DFT results

Q: What does rev-vdW-DF2 give for Ca3Cu2O4Br2 (space group I4/mmm)?
A: The ΔHf is -2.02 eV/atom.